First-principles data

PBE run on AgAl3 (C2/m) finished: unit cell volume = 134.8 Å³, number of formula units Z = 2
LDA run on TaPd7 (C2/m) finished: unit cell volume = 228.6 Å³, number of atoms in the cell = 16
PBE run on Heusler YPd2Sn finished: cell volume V (Z = 4) = 314.4 Å³
PBEsol run on WNbCN (P4/mmm) finished: conventional cell volume = 41.75 Å³, number of atoms in the cell = 4
GFN1-xTB (tight binding) run on SiGe (C2/m) finished: volume of the conventional unit cell = 553.9 Å³, number of formula units Z = 12, volume per atom = 23.08 Å³
r2SCAN run on CsCaH3 (P6_3/mmc) finished: volume of the unit cell (10 atoms) = 240.6 Å³, volume per atom = 24.06 Å³
r2SCAN run on AgSbTeO6 (P-31c) finished: volume of the conventional unit cell (18 atoms) = 248.2 Å³
HSE06 run on Zn3TeSe2 (Cc) finished: unit cell volume (24 atoms) = 600.0 Å³
PBEsol run on CuHgAlTe3 (Cm) finished: unit cell volume (12 atoms) = 349.7 Å³, volume per atom = 29.15 Å³
PET-OMAD-S (machine-learned potential) run on In4P2AsSb (Cm) finished: volume of the conventional unit cell (16 atoms) = 450.7 Å³
r2SCAN run on Cd7Se3Te4 (R3m) finished: unit-cell volume (hexagonal axes, Z = 3) = 1363 Å³
r2SCAN+U run on ScNpMoO6 (P42nm) finished: cell volume V (Z = 2) = 229.5 Å³, volume per atom = 12.75 Å³
PBEsol run on Mg2InO4 (I4/mmm) finished: conventional cell volume = 181.8 Å³, number of formula units Z = 2
PBE+D3(BJ) run on ordered Mo0.5W0.5S2 (P-6m2) finished: unit cell volume = 104.0 Å³, number of atoms in the cell = 6, volume per atom = 17.33 Å³
r2SCAN+rVV10 run on Tl3Mg2SbTe6 (C2/m) finished: unit cell volume (Z = 2) = 730.3 Å³, volume per atom = 30.43 Å³
PBE run on zinc-blende CdTe (F-43m) finished: unit cell volume = 291.3 Å³, number of atoms in the cell = 8, volume per atom = 36.41 Å³
r2SCAN+U run on LiVO2F2 (P2_1) finished: unit-cell volume (Z = 2) = 135.4 Å³
r2SCAN+D3(BJ) run on ordered Hf0.75Ti0.25Se2 (P2/m) finished: volume of the unit cell (12 atoms) = 293.2 Å³, volume per atom = 24.43 Å³
r2SCAN run on Ge3P4 (P-43m) finished: cell volume (Z = 1) = 142.4 Å³
MACE-MPA-0 (machine-learned potential) run on Na2TaNbO6 (R3) finished: unit cell volume (hexagonal axes, 30 atoms) = 372.2 Å³, volume per atom = 12.41 Å³
r2SCAN run on Ti4PdAg (P4/mmm) finished: unit cell volume (Z = 1) = 99.30 Å³
MACE-MPA-0 (machine-learned potential) run on MnV (Pm-3m) finished: cell volume (Z = 1) = 23.77 Å³
WC run on Na2CaSiSe4 (I-42m) finished: volume of the conventional unit cell (Z = 2) = 417.6 Å³
BEEF-vdW run on NaIn(TeO3)2 (Pbca) finished: volume of the unit cell = 1278 Å³, number of atoms in the cell = 80, volume per atom = 15.97 Å³